| Formula | Space group | Functional | Result |
|---|---|---|---|
| YRuSi | Pnma, orthorhombic | r2SCAN | cell volume (Z = 4) 214.2 Å³ |
| Mg<sub>2</sub>Zn<sub>3</sub>S<sub>3</sub>Se<sub>2</sub> | R3m, rhombohedral | PBEsol | cell volume (hexagonal axes) 653.7 Å³; number of formula units Z 3; volume per atom 21.79 Å³ |
| Co<sub>3</sub>Fe | Pm-3m, cubic | PBEsol | cell volume 42.59 Å³; number of formula units Z 1 |
| In<sub>2</sub>Al<sub>4</sub>PSb<sub>5</sub> | Cm, monoclinic | r2SCAN | cell volume (Z = 2) 712.8 Å³; volume per atom 29.70 Å³ |